According to r²SCAN, cubic BaSrMgTeO6 in F-43m, cubic has a shear modulus of elasticity of 86.0 GPa, a Young's modulus of elasticity of 212 GPa, a Poisson's ratio ν of 0.23, a calculated density of 6.05 g/cc, a bulk modulus of elasticity of 131 GPa and an A^U of 0.19.
According to r²SCAN, a (11-20)-oriented surface of NiAs-type aluminum phosphide in P63/mmc, hexagonal has a work function φ of 5.8 eV.
According to r²SCAN, tetragonal BaCuSi2O6 (Han purple) in I4/mmm, tetragonal has a C11 of 235 GPa, a C12 of 83.1 GPa, a C13 of 35.6 GPa, a C33 of 92.3 GPa, a C44 of 11.0 GPa and a C66 of 51.5 GPa.
At the r²SCAN+rVV10 level, ZnGeN2(100) [Pna21] on top of SiC(111)B [F-43m] shows a shortest interfacial contact distance of 1.57 Å.